Simulation summary

formula; symmetry; case; functional; remark; result; measured
monoclinic MnSn(PO4)2; P21/m; at a temperature of 300 K; r²SCAN+U; -; "lattice thermal conductivity 5.3 W/(m K); isotopically pure lattice thermal conductivity 5.3 W/(m K); lattice thermal conductivity in 100 nm grains 3.4 W/(m K); lattice thermal diffusivity 2.4 mm²/s; isochoric heat capacity 2.22 MJ/(m³ K); heat capacity weighted anharmonic linewidth percent of frequency 1.7"; -
orthorhombic Ba2(CO3)F2; Pbcn; at a temperature of 300 K; r2SCAN; -; "lattice thermal conductivity (b) 1.5 W/(m K); lattice thermal conductivity (c) 1.3 W/(m K)"; -
monoclinic Ca5SnSe6; C2/m; at a temperature of 600 K; r²SCAN+rVV10; -; "lattice thermal conductivity 2.2 W/(m K); isotopically pure lattice thermal conductivity 2.3 W/(m K); lattice thermal conductivity in 100 nm grains 1.7 W/(m K); lattice thermal diffusivity 1.4 mm²/s; isochoric heat capacity 1.57 MJ/(m³ K); heat capacity weighted anharmonic linewidth percent of frequency 3.7"; -
orthorhombic SrY2O4; Cmcm; at a temperature of 300 K; r2SCAN; -; "lattice thermal conductivity (a) 11 W/(m K); lattice thermal conductivity (b) 7.5 W/(m K); lattice thermal conductivity (c) 6.2 W/(m K)"; SrY2O4 (Pnma): thermal conductivity 7.6 W/(m K) (polycrystal, 300 K, 98.8% dense, laser flash)
rhombohedral Sr3Mn2O6; R-3c; at a temperature of 300 K; r²SCAN+U; -; "lattice thermal conductivity 5.8 W/(m K); isotopically pure lattice thermal conductivity 5.8 W/(m K); lattice thermal conductivity in 100 nm grains 4.1 W/(m K); lattice thermal diffusivity 2.3 mm²/s; isochoric heat capacity 2.57 MJ/(m³ K); heat capacity weighted anharmonic linewidth percent of frequency 1.8"; -
orthorhombic MgB2C2; Cmce; at a temperature of 600 K; r2SCAN; -; "lattice thermal conductivity 18 W/(m K); isotopically pure lattice thermal conductivity 20 W/(m K); lattice thermal conductivity in 100 nm grains 16 W/(m K); lattice thermal diffusivity 5.3 mm²/s; isochoric heat capacity 3.45 MJ/(m³ K); heat capacity weighted anharmonic linewidth percent of frequency 1.5"; -
monoclinic BaVAs2O8; P21/c; at a temperature of 600 K; r²SCAN+U; -; "lattice thermal conductivity 0.88 W/(m K); isotopically pure lattice thermal conductivity 0.88 W/(m K); lattice thermal conductivity in 100 nm grains 0.85 W/(m K); lattice thermal diffusivity 0.34 mm²/s; isochoric heat capacity 2.63 MJ/(m³ K); heat capacity weighted anharmonic linewidth percent of frequency 7.0"; -
orthorhombic LuMnO3; Pnma; at a temperature of 600 K; r²SCAN+U; -; "lattice thermal conductivity (a) 2.2 W/(m K); lattice thermal conductivity (b) 2.8 W/(m K); lattice thermal conductivity (c) 2.5 W/(m K)"; -
rhombohedral Cm6HfO12; R-3; at a temperature of 600 K; r2SCAN; -; "lattice thermal conductivity (a) 2.8 W/(m K); lattice thermal conductivity (b) 2.8 W/(m K); lattice thermal conductivity (c) 2.9 W/(m K)"; -
rhombohedral Sc2TiVO6; R3; at a temperature of 600 K; r²SCAN+U; -; "lattice thermal conductivity 5.7 W/(m K); isotopically pure lattice thermal conductivity 5.7 W/(m K); lattice thermal conductivity in 100 nm grains 4.3 W/(m K); lattice thermal diffusivity 1.6 mm²/s; isochoric heat capacity 3.48 MJ/(m³ K); heat capacity weighted anharmonic linewidth percent of frequency 3.5"; -
Sr4RuO6; R-3c; at 600 K; r2SCAN; -; "lattice thermal conductivity 2.4 W/(m K); isotopically pure lattice thermal conductivity 2.4 W/(m K); lattice thermal conductivity in 100 nm grains 2.0 W/(m K); lattice thermal diffusivity 0.88 mm²/s; isochoric heat capacity 2.68 MJ/(m³ K); heat capacity weighted anharmonic linewidth percent of frequency 4.6"; -
tetragonal Ba2RhO3F; P4/nmm; at a temperature of 300 K; r2SCAN; -; "lattice thermal conductivity 3.1 W/(m K); isotopically pure lattice thermal conductivity 3.1 W/(m K); lattice thermal conductivity in 100 nm grains 2.4 W/(m K); lattice thermal diffusivity 1.4 mm²/s; isochoric heat capacity 2.25 MJ/(m³ K); heat capacity weighted anharmonic linewidth percent of frequency 3.3"; -
monoclinic NaSmCoWO6; P21; at a temperature of 300 K; r²SCAN+U; -; "lattice thermal conductivity 3.7 W/(m K); isotopically pure lattice thermal conductivity 3.7 W/(m K); lattice thermal conductivity in 100 nm grains 2.5 W/(m K); lattice thermal diffusivity 1.3 mm²/s; isochoric heat capacity 2.78 MJ/(m³ K); heat capacity weighted anharmonic linewidth percent of frequency 2.7"; -
monoclinic Ba2Yb(BO3)2Cl; P21/m; at a temperature of 300 K; r2SCAN; -; "lattice thermal conductivity (a) 1.8 W/(m K); lattice thermal conductivity (b) 1.9 W/(m K); lattice thermal conductivity (c) 1.3 W/(m K)"; -
ZrSe2; R-3m; at 300 K; r²SCAN+rVV10; -; "lattice thermal conductivity 8.1 W/(m K); isotopically pure lattice thermal conductivity 8.2 W/(m K); lattice thermal conductivity in 100 nm grains 4.5 W/(m K); lattice thermal diffusivity 5.4 mm²/s; isochoric heat capacity 1.50 MJ/(m³ K); heat capacity weighted anharmonic linewidth percent of frequency 2.3"; -
zircon-type TmPO4; -; at a temperature of 300 K; r2SCAN; -; "lattice thermal conductivity (a) 15 W/(m K); lattice thermal conductivity (b) 15 W/(m K); lattice thermal conductivity (c) 19 W/(m K)"; -
trigonal TlMnAs3S6; P31c; at a temperature of 300 K; r2SCAN; -; "lattice thermal conductivity (a) 0.27 W/(m K); lattice thermal conductivity (b) 0.27 W/(m K); lattice thermal conductivity (c) 2.0 W/(m K)"; -
MgHfO3; R-3; at 300 K; r2SCAN; -; "lattice thermal conductivity (a) 9.1 W/(m K); lattice thermal conductivity (b) 9.1 W/(m K); lattice thermal conductivity (c) 8.9 W/(m K)"; -
orthorhombic K2MnSe2; Ibam; at a temperature of 300 K; r²SCAN+rVV10; -; "lattice thermal conductivity (a) 1.2 W/(m K); lattice thermal conductivity (b) 0.81 W/(m K); lattice thermal conductivity (c) 2.0 W/(m K)"; -
cubic BaSrNiWO6; F-43m; at a temperature of 300 K; r²SCAN+U; -; "lattice thermal conductivity 2.2 W/(m K); isotopically pure lattice thermal conductivity 2.3 W/(m K); lattice thermal conductivity in 100 nm grains 2.1 W/(m K); lattice thermal diffusivity 0.86 mm²/s; isochoric heat capacity 2.60 MJ/(m³ K); heat capacity weighted anharmonic linewidth percent of frequency 3.8"; -
monoclinic MoO3; Pc; at a temperature of 300 K; r2SCAN; -; "lattice thermal conductivity 4.5 W/(m K); isotopically pure lattice thermal conductivity 4.6 W/(m K); lattice thermal conductivity in 100 nm grains 3.9 W/(m K); lattice thermal diffusivity 2.1 mm²/s; isochoric heat capacity 2.21 MJ/(m³ K); heat capacity weighted anharmonic linewidth percent of frequency 2.1"; -
triclinic ZnGa2SeS3; P1; at a temperature of 600 K; r2SCAN; -; "lattice thermal conductivity (a) 4.9 W/(m K); lattice thermal conductivity (b) 5.0 W/(m K); lattice thermal conductivity (c) 6.1 W/(m K)"; -
BaCuCrTe3; P21/m; at 600 K; r²SCAN+rVV10; -; "lattice thermal conductivity 0.92 W/(m K); isotopically pure lattice thermal conductivity 0.93 W/(m K); lattice thermal conductivity in 100 nm grains 0.77 W/(m K); lattice thermal diffusivity 0.63 mm²/s; isochoric heat capacity 1.46 MJ/(m³ K); heat capacity weighted anharmonic linewidth percent of frequency 6.6"; -
Ba2NdRuO6; C2/m; at 300 K; r2SCAN; -; "lattice thermal conductivity (a) 2.1 W/(m K); lattice thermal conductivity (b) 2.0 W/(m K); lattice thermal conductivity (c) 2.2 W/(m K)"; -
La2GeS5; P21/c; at 300 K; r2SCAN; -; "lattice thermal conductivity (a) 1.5 W/(m K); lattice thermal conductivity (b) 1.7 W/(m K); lattice thermal conductivity (c) 1.7 W/(m K)"; -
trigonal CoIrAsO6; P-31c; at a temperature of 300 K; r²SCAN+U; -; "lattice thermal conductivity (a) 12 W/(m K); lattice thermal conductivity (b) 12 W/(m K); lattice thermal conductivity (c) 6.5 W/(m K)"; -
rhombohedral GeAs; R3m; at a temperature of 600 K; r²SCAN+rVV10; -; "lattice thermal conductivity 14 W/(m K); isotopically pure lattice thermal conductivity 14 W/(m K); lattice thermal conductivity in 100 nm grains 7.6 W/(m K); lattice thermal diffusivity 8.1 mm²/s; isochoric heat capacity 1.69 MJ/(m³ K); heat capacity weighted anharmonic linewidth percent of frequency 1.4"; -
tetragonal BaAl4Sb2O12; I4/m; at a temperature of 300 K; r2SCAN; -; "lattice thermal conductivity 8.3 W/(m K); isotopically pure lattice thermal conductivity 8.4 W/(m K); lattice thermal conductivity in 100 nm grains 5.1 W/(m K); lattice thermal diffusivity 3.3 mm²/s; isochoric heat capacity 2.53 MJ/(m³ K); heat capacity weighted anharmonic linewidth percent of frequency 0.91"; -
orthorhombic MgAuO2; Cmmm; at a temperature of 600 K; r2SCAN; -; "lattice thermal conductivity (a) 5.8 W/(m K); lattice thermal conductivity (b) 5.8 W/(m K); lattice thermal conductivity (c) 8.1 W/(m K)"; -
monoclinic CuBSe2; C2/m; at a temperature of 600 K; r2SCAN; "metallic, and in good metals electrons carry most of the heat; the lattice part leaves out scattering by electrons, so may be too high"; "lattice thermal conductivity (a) 1.1 W/(m K); lattice thermal conductivity (b) 0.71 W/(m K); lattice thermal conductivity (c) 1.3 W/(m K)"; -
orthorhombic SrPd3O6; Cmmm; at a temperature of 300 K; r2SCAN; -; "lattice thermal conductivity 35 W/(m K); isotopically pure lattice thermal conductivity 36 W/(m K); lattice thermal conductivity in 100 nm grains 15 W/(m K); lattice thermal diffusivity 13 mm²/s; isochoric heat capacity 2.60 MJ/(m³ K); heat capacity weighted anharmonic linewidth percent of frequency 0.56"; -
orthorhombic Y3NbO7; C2221; at a temperature of 300 K; r2SCAN; -; "lattice thermal conductivity 2.3 W/(m K); isotopically pure lattice thermal conductivity 2.3 W/(m K); lattice thermal conductivity in 100 nm grains 1.9 W/(m K); lattice thermal diffusivity 0.92 mm²/s; isochoric heat capacity 2.46 MJ/(m³ K); heat capacity weighted anharmonic linewidth percent of frequency 4.6"; -